Calculated properties

Q: What does r²SCAN give for MgNiPdZn (space group I-4m2)?
A: The unit-cell volume is 109.0 Å³, the number of atoms in the cell is 8 and the volume per atom is 13.62 Å³.

Task: estimate the r2SCAN+rVV10 result for Pb4SSe2Te (space group Pm).
Answer: unit-cell volume 241.6 Å³, number of atoms in the cell 8 and volume per atom 30.21 Å³

Q: What does SevenNet-0 (machine-learned potential) give for SnSiO4 (space group Pc)?
A: The unit-cell volume (12 atoms) is 223.5 Å³.

Task: estimate the GFN1-xTB (tight binding) result for lead telluride (space group P63/mmc).
Answer: unit-cell volume (Z = 2) 120.5 Å³

Q: What does r2SCAN+rVV10 give for Ag2S3 (space group Fdd2)?
A: The unit-cell volume (Z = 8) is 895.2 Å³ and the volume per atom is 22.38 Å³.

Task: estimate the GGA-PBEsol result for HfSiO4 (space group P21/m).
Answer: unit-cell volume (12 atoms) 126.5 Å³

Task: estimate the r²SCAN result for Hf4Ni3Pd (space group Pmm2).
Answer: unit-cell volume 133.3 Å³ and number of atoms in the cell 8

Task: estimate the r2SCAN+rVV10 result for GeAsP (space group C2).
Answer: unit-cell volume (12 atoms) 304.8 Å³ and volume per atom 25.40 Å³

Task: estimate the r²SCAN result for half-Heusler HfIrSb (space group F-43m).
Answer: unit-cell volume (12 atoms) 249.2 Å³ and volume per atom 20.77 Å³

Q: What does r²SCAN give for VPt3 (space group Pm-3m)?
A: The unit-cell volume (4 atoms) is 59.75 Å³.

Q: What does PET-MAD-S 1.6 (machine-learned potential) give for HfTa2 (space group Fd-3m)?
A: The unit-cell volume is 486.7 Å³ and the number of formula units Z is 8.

Task: estimate the GGA-PBEsol result for BaSiO3 (space group R-3m).
Answer: unit-cell volume (hexagonal axes) 525.4 Å³ and number of formula units Z 9